{"compound": "Rh6Ca5Sb6", "space_group": "#229", "method": "a learned potential, quasi-harmonic to first order, on a structure that the potential relaxed and DFT didn't", "thermal expansion coefficient along the c axis at room temperature from a machine-learned potential [ppm/°C]": 11.2}